DFT results

Q: What does r2SCAN give for Zr3Pd4Sb4 (Pm)?
A: The unit cell volume is 231.3 Å³ and the number of atoms in the cell is 11.